Simulation summary

NaO8S2Sc (C2/m, No. 12) was studied in r2SCAN+rVV10, where its total magnetic moment equals 0.00 μB/formula unit. Within DFT-PBE, CuF12NiRh2 (P-1, No. 2) (remark: doubtful; another spin order may be lower) is found to have a total magnetic moment of 5.00 μB/formula unit.